First-principles data

MgFe$_{4}$Al (space group F$\bar{4}$3m), double counting: fixed, bands: pbesol, kelvin: 600 | PBEsol+DMFT at 600 K with a fixed double counting, paramagnetic | E$_{g}$ (DMFT, paramagnetic): 0.0 eV | DFT+DMFT mass enhancement factor: 3.59 | Sommerfeld constant per formula unit calculated within DMFT: 180.4 mJ/(mol K²) | largest persistent on-site moment along one axis in the paramagnetic DMFT solution: 1.48 μ_B | largest instantaneous local magnetic moment along one axis from DMFT: 2.21 μ_B
ZrIr$_{3}$B$_{4}$ (space group P6$_{3}$/m), (0001) face, top layer ZrIr$_{3}$B$_{3}$, then B and, on the other side, top layer B, then ZrIr$_{3}$B$_{3}$ | DFT (r2SCAN) | avg. surface energy γ$_{s}$: 2.33 J/m² | average tensile surface stress (τ$_{11}$ + τ$_{22}$)/2: 3.7 N/m
LiBaNiF6 (space group Cc) | r2SCAN+U | electron effective mass along an axis tilted 28 degrees from [101]: 14 mₑ
ZnBr2 (space group I41/acd), Mn on Zn's site, in the growth that favours it most | r2SCAN+rVV10 with HSE06 band edges (remark: further charges may be stable) | ΔE$_{f}$(q = -1) with the Fermi energy at the VBM: 4.64 eV | ΔE$_{f}$(q = -2) with the Fermi energy at the VBM: 9.02 eV